compound  space group  theory  excess energy of the non-polar reference phase over the polar crystal [meV atom⁻¹]
As2O3  P2_1  r2SCAN+rVV10  -4.4